Calculated properties

DFT (r2SCAN) predicts that ordered PbS0.2Te0.8 (R-3m) has a reciprocal of the direction-averaged inverse hole effective mass of 0.142 m_e.